## Al1 Ca2 P2 Rh5 (space group #127)
r2SCAN meta-GGA results
main component V_zz of the EFG tensor at Ca: 2.08 ×10²¹ V/m²
electric field gradient asymmetry η at the calcium nucleus: 0.87
Ca quadrupolar coupling constant C_Q (absolute value): 2.06 MHz
highest nuclear quadrupole resonance frequency of calcium: 0.405 MHz
main component V_zz of the EFG tensor at Al: 0.78 ×10²¹ V/m²
electric field gradient asymmetry η at the aluminum nucleus: 0.00

## Eu1 H4 Zn1 (space group #62)
r2SCAN meta-GGA results
main component V_zz of the EFG tensor at Eu: 5.89 ×10²¹ V/m²
electric field gradient asymmetry η at the europium nucleus: 0.41
Eu quadrupolar coupling constant C_Q (absolute value): 129 MHz
highest nuclear quadrupole resonance frequency of europium: 37.4 MHz
main component V_zz of the EFG tensor at Zn: -3.16 ×10²¹ V/m²
electric field gradient asymmetry η at the zinc nucleus: 0.20

## Pd8Se (space group I4/mmm)
r2SCAN meta-GGA results
main component V_zz of the EFG tensor at Se: -1.06 ×10²¹ V/m²
electric field gradient asymmetry η at the selenium nucleus: 0.00

## Ca1 In1 Mg1 (space group #62)
r2SCAN meta-GGA results
main component V_zz of the EFG tensor at Ca: 0.90 ×10²¹ V/m²
electric field gradient asymmetry η at the calcium nucleus: 0.56
Ca quadrupolar coupling constant C_Q (absolute value): 0.884 MHz
highest nuclear quadrupole resonance frequency of calcium: 0.183 MHz
main component V_zz of the EFG tensor at Mg: 0.65 ×10²¹ V/m²
electric field gradient asymmetry η at the magnesium nucleus: 0.50

## Br4 Ce1 Ra1 (space group #15)
r2SCAN+U results
main component V_zz of the EFG tensor at Ra: 13.3 ×10²¹ V/m²
electric field gradient asymmetry η at the radium nucleus: 0.44

## Ga1 Mg2 Pt2 (space group #15)
r2SCAN meta-GGA results
main component V_zz of the EFG tensor at Mg: 1.41 ×10²¹ V/m²
electric field gradient asymmetry η at the magnesium nucleus: 0.79
Mg quadrupolar coupling constant C_Q (absolute value): 6.76 MHz
highest nuclear quadrupole resonance frequency of magnesium: 1.85 MHz
main component V_zz of the EFG tensor at Ga: -10.5 ×10²¹ V/m²
electric field gradient asymmetry η at the gallium nucleus: 0.28

## O7 Sr1 V3 (space group #62)
r2SCAN+U results
main component V_zz of the EFG tensor at Sr: 6.65 ×10²¹ V/m²
electric field gradient asymmetry η at the strontium nucleus: 0.81
Sr quadrupolar coupling constant C_Q (absolute value): 49.0 MHz
highest nuclear quadrupole resonance frequency of strontium: 7.71 MHz

## Zr2NiGe2 (space group C2/m)
r2SCAN meta-GGA results
main component V_zz of the EFG tensor at Ni: -1.86 ×10²¹ V/m²
electric field gradient asymmetry η at the nickel nucleus: 0.81
Ni quadrupolar coupling constant C_Q (absolute value): 7.28 MHz
highest nuclear quadrupole resonance frequency of nickel: 4.02 MHz

## Cu4 Mg1 (space group #87)
r2SCAN meta-GGA results
main component V_zz of the EFG tensor at Mg: -0.20 ×10²¹ V/m²
electric field gradient asymmetry η at the magnesium nucleus: 0.00
Mg quadrupolar coupling constant C_Q (absolute value): 0.961 MHz
highest nuclear quadrupole resonance frequency of magnesium: 0.288 MHz
main component V_zz of the EFG tensor at Cu: 1.26 ×10²¹ V/m²
electric field gradient asymmetry η at the copper nucleus: 0.98

## Al6 Au12 Sr1 (space group #166)
r2SCAN meta-GGA results
main component V_zz of the EFG tensor at Sr: -6.73 ×10²¹ V/m²
electric field gradient asymmetry η at the strontium nucleus: 0.00
Sr quadrupolar coupling constant C_Q (absolute value): 49.6 MHz
highest nuclear quadrupole resonance frequency of strontium: 8.27 MHz
main component V_zz of the EFG tensor at Al: 1.04 ×10²¹ V/m²
electric field gradient asymmetry η at the aluminum nucleus: 0.66

## Au1 Ga2 Nb1 (space group #123)
r2SCAN meta-GGA results
main component V_zz of the EFG tensor at Nb: -0.64 ×10²¹ V/m²
electric field gradient asymmetry η at the niobium nucleus: 0.00
Nb quadrupolar coupling constant C_Q (absolute value): 4.98 MHz
highest nuclear quadrupole resonance frequency of niobium: 0.830 MHz
main component V_zz of the EFG tensor at Ga: 9.24 ×10²¹ V/m²
electric field gradient asymmetry η at the gallium nucleus: 0.17

## Fe2 O3 Pr2 Se2 (space group #139)
r2SCAN meta-GGA results
main component V_zz of the EFG tensor at Fe: 8.47 ×10²¹ V/m²
electric field gradient asymmetry η at the iron nucleus: 0.30
main component V_zz of the EFG tensor at Se: -3.77 ×10²¹ V/m²
electric field gradient asymmetry η at the selenium nucleus: 0.00